Calculated properties

trigonal GaMoSbSe5 (P3) was studied in r²SCAN+rVV10, where its net magnetization equals 0.0 μB per atom. Within r2SCAN, tetragonal AsKTc (P4/nmm) is found to have a net magnetization of 0.3 μB per atom. Within PBEsol, tetragonal Ag2Cu2O3 (I41/amd) (pressurized to 9 GPa) (remark: doubtful) is found to have a net magnetization of 0.1 μB per atom. Ca2MgIr2 (C2/c) was studied in r2SCAN, where its net magnetization equals 0.1 μB per atom. Within PBEsol, a (010) film of Cs4O4Ru (slab thickness of about 13 Å, surface indexed in the ordered cell) is found to have a net magnetization of 0.2 μB per atom. orthorhombic Ba2Ga3Sn (Fmmm) was studied in r2SCAN, where its net magnetization equals 0.0 μB per atom. Within r2SCAN, tetragonal MgPt6Rh (P4/mmm) is found to have a net magnetization of 0.3 μB per atom. In3AlP4 (P-43m) was studied in HSE06, where its net magnetization equals 0.0 μB per atom. Within r2SCAN, hexagonal GaIn3Zr5 (P63/mcm) is found to have a net magnetization of 0.0 μB per atom. UOIBr2 (C2/m) was studied in r²SCAN+rVV10, where its net magnetization equals 0.0 μB per atom. AgGeIrO6 (C2/c) was studied in r2SCAN, where its net magnetization equals 0.0 μB per atom. BaNi (P63/mmc) was studied in r²SCAN+rVV10, where its net magnetization equals 0.0 μB per atom. Within r2SCAN, cubic Fe3Ni (Fm-3m) is found to have a net magnetization of 2.3 μB per atom. orthorhombic CuO3RbTi (Cmcm) was studied in r²SCAN+rVV10, where its net magnetization equals 0.0 μB per atom. orthorhombic Co3Ga (Immm) was studied in PBEsol+SOC, where its net magnetization equals 1.1 μB per atom. hexagonal PbSe2Ta (P-6m2) was studied in r2SCAN, where its net magnetization equals 0.0 μB per atom. monoclinic ordered AgTe0.5S1.5 (Cc) was studied in r²SCAN+rVV10, where its net magnetization equals 0.0 μB per atom. Within PBEsol, cubic Fe2Pt (Fd-3m) (uudd state) is found to have a net magnetization of 0.0 μB per atom. rhombohedral ordered NaSn0.5Ge0.5I1.5Br1.5 (R3) was studied in r²SCAN+rVV10, where its net magnetization equals 0.0 μB per atom. orthorhombic Al3Co4Ge (Pmmm) was studied in r2SCAN, where its net magnetization equals 0.0 μB per atom. Within r2SCAN, orthorhombic Al3Sc2Zn (Fmmm) is found to have a net magnetization of 0.0 μB per atom. trigonal F6Li2Mo (P312) ((0001) biaxial strain, ε = -0.5%) was studied in rSCAN, where its net magnetization equals 0.2 μB per atom. triclinic Cu3O5Zr (P-1) was studied in r²SCAN+U, where its net magnetization equals 0.0 μB per atom. Mn2C (I4/mcm) was studied in MS1, where its net magnetization equals 0.8 μB per atom.